At the a learned potential, harmonic, at constant volume, without any electrons' part, on a structure that the potential relaxed and DFT didn't level, FeCd11As24 (C222) shows a harmonic heat capacity at 298 K by a learned potential of 853 J/(mol K).